Simulation summary

Task: estimate the r²SCAN result for lanthanum magnesium nitride (La3MgN) in No. 221.
Answer: W_adh with Mg(0001) (DFT, r²SCAN) 1.21 J m-2